CrTi2 in Cmcm | PET-MAD-S 1.6 (machine-learned potential) | volume of the unit cell (Z = 4) 180.8 Å³ | volume per atom 15.07 Å³
CuHgH2O2 in P-4m2 | PBE | volume of the unit cell 69.61 Å³ | number of formula units Z 1
K2Br3F6 in C2/c | r2SCAN | volume of the unit cell 1019 Å³ | number of formula units Z 4
WRu2Zn in Fm-3m | r2SCAN-L | volume of the unit cell (16 atoms) 228.3 Å³
Ga3Pt4Ge5 in P-43m | r2SCAN | volume of the unit cell (Z = 1) 213.4 Å³
Cs6B2AsP3 in P1 | r2SCAN | volume of the unit cell 454.9 Å³ | number of atoms in the cell 12 | volume per atom 37.91 Å³
SnSi7C8 in F-43m | LDA | volume of the unit cell (64 atoms) 691.1 Å³
Ti4Cr in I4/m | PBEsol | volume of the unit cell (10 atoms) 154.0 Å³
IrPdTe6 in R-3 | r2SCAN+rVV10 | volume of the unit cell (hexagonal axes, Z = 3) 606.2 Å³
gamma′-V2O5 in Pnma | r2SCAN+U | volume of the unit cell 385.6 Å³ | number of formula units Z 4 | volume per atom 13.77 Å³
CoAuSn6 in R-3 | r2SCAN | volume of the unit cell (hexagonal axes, Z = 3) 576.1 Å³ | volume per atom 24.00 Å³
Al2Mg3N4 in C2/c | PET-MAD-S 1.6 (machine-learned potential) | volume of the unit cell 390.7 Å³ | number of atoms in the cell 36
SrCu6Si2 in P4/mmm | r2SCAN | volume of the unit cell 132.4 Å³ | number of atoms in the cell 9
W2MoO9 in P-3m1 | CHGNet 0.3.0 (machine-learned potential) | volume of the unit cell (Z = 1) 172.3 Å³
Sn3HfO8 in I-42m | PET-OMat-S (machine-learned potential) | volume of the unit cell 282.0 Å³ | number of atoms in the cell 24
monoclinic InSe in C2/m | PBE+D3(BJ) | volume of the unit cell 205.9 Å³ | number of atoms in the cell 8